Computed values

According to HSE06, Ir2B [P6_3/mmc] has a cell volume of 70.02 Å³, a number of atoms in the cell of 6 and a volume per atom of 11.67 Å³.
At the r2SCAN level, NbNiAl [F-43m] shows a unit-cell volume of 189.7 Å³ and a number of formula units Z of 4.
According to SCAN, TiRuNbN3 [P3m1] has a unit cell volume (Z = 1) of 60.89 Å³.
According to HSE06, indium molybdate [Pbcn] has a unit-cell volume of 1281 Å³, a number of formula units Z of 4 and a volume per atom of 18.84 Å³.